Q: What does r2SCAN+SOC give for Ti3SbGa2N2 (space group P3m1)?
A: The cell volume per atom is 15.6 Å³ per atom.

Q: What does r2SCAN+rVV10 give for the (010) face of SiTe2 (space group Ibam) (Te termination above Si)?
A: The average surface stress (fxx + fyy)/2 (positive in tension) is 0.0 N/m.

Q: What does r²SCAN give for Ti4C3P (space group P6_3/mmc)?
A: The calculated bandgap energy is 0.00 eV.

Q: What does HSE06+D3 give for CdIn2SiAs4 (space group I-42m)?
A: The calculated bandgap energy is 1.18 eV.